[HSE06+D3] tetragonal SnCdRb2Te4 (I-42m, tetragonal): total magnetic moment per formula unit = 0.00 μB
[DFT-HSE06] rhombohedral V2Ca3O6 (R-3c, rhombohedral) (remark: another spin order may be lower): total spin moment = 4.00 μB per formula unit
[DFT-r2SCAN] cubic Sm63Ra (Fm-3m, cubic) (remark: 4f moments left out): net magnetisation per formula unit = 0.00 Bohr magnetons
[DFT-r2SCAN] trigonal Ti6N (P-31m, trigonal): net magnetisation per formula unit = 0.00 Bohr magnetons
[DFT-r2SCAN] monoclinic RuCoP2 (P2_1, monoclinic): magnetic moment = 0.00 μB per formula unit
[DFT-r2SCAN] rhombohedral W3C2O2 (R-3m, rhombohedral): magnetic moment per formula unit = 0.00 μB
[DFT-PBE] CoAl2Si (P42/mnm): magnetic moment = 0.00 μB per formula unit
[DFT (LDA)] CrFePt2Pd2Cu2 (C222) (remark: not the ground state): net magnetisation per formula unit = 6.37 Bohr magnetons